With SCAN, we obtain for beta1-Cu3Al a volume of the unit cell (Z = 4) of 190.1 Å³.
With EAM (force field), we obtain for hexagonal CoCuAl6 (P-6m2, no. 187) a volume of the unit cell of 132.6 Å³, a number of formula units Z of 1 and a volume per atom of 16.57 Å³.
Calculations on orthorhombic Zn2GeCl3F3 (Pna21, no. 33) with HSE06 yield a volume of the unit cell (36 atoms) of 891.4 Å³.
Calculations on tetragonal NaRuGe (I-42m, no. 121) with r2SCAN yield a volume of the unit cell of 452.2 Å³, a number of formula units Z of 8 and a volume per atom of 18.84 Å³.
With MACE-MPA-0 (machine-learned potential), we obtain for trigonal Pb4Sn2SeTe5 (P3m1, no. 156) a volume of the unit cell (12 atoms) of 404.3 Å³.
Calculations on orthorhombic CsAu (Cmcm, no. 63) with r2SCAN yield a volume of the unit cell of 321.8 Å³ and a number of atoms in the cell of 8.
Calculations on orthorhombic AgC2N3 (Pnma, no. 62) with r2SCAN yield a volume of the unit cell of 352.8 Å³ and a number of atoms in the cell of 24.
With r2SCAN, we obtain for orthorhombic CaAl2O4 (Pna21, no. 33) a volume of the unit cell (56 atoms) of 686.6 Å³.